DFT results

- GaSb (110)/CuAlTe$_2$ (110): hybrid DFT (HSE06) (remark: this method missed its lab check) CBO (GaSb relative to CuAlTe$_2$) -0.80 eV
- CaIn$_2$P$_2$ (0001)/SrMg$_2$Bi$_2$ (0001): r²SCAN+rVV10 with HSE06 band edges CBO (CaIn$_2$P$_2$ relative to SrMg$_2$Bi$_2$) 0.36 eV